With r2SCAN, we obtain for CaLaRh$_2$ [Fm$\bar{3}$m] a real relative permittivity (n² − k²) at 633 nm of -2.3 and an imaginary relative permittivity (2nk) at 633 nm of 12.
Calculations on Ti$_2$PdAs$_2$ [P6$_3$/mmc] with r2SCAN yield a real relative permittivity (n² − k²) at 633 nm of 3.4 and an imaginary relative permittivity (2nk) at 633 nm of 18.
With r2SCAN, we obtain for HfCuAs$_2$ [P4/nmm] a real relative permittivity (n² − k²) at 633 nm of 3.5 and an imaginary relative permittivity (2nk) at 633 nm of 20.
With r2SCAN, we obtain for La$_2$IrZnC [P4/mmm] a real relative permittivity (n² − k²) at 633 nm of -7.3 and an imaginary relative permittivity (2nk) at 633 nm of 15.